L12 Ir₃Zr in Pm-3m by Meep, on r2SCAN → contrast of the mask's dense lines 91.9 %, mask's difference in best focus between two pitches 11.7 nm
Hf3MnCo8 in R3m by Meep, on r2SCAN → contrast of the mask's dense lines 92.9 %, mask's difference in best focus between two pitches 9.7 nm
Ca₂Rh₃Sb in R-3m by Meep, on r2SCAN → contrast of the mask's dense lines 95.7 %, mask's difference in best focus between two pitches 8.6 nm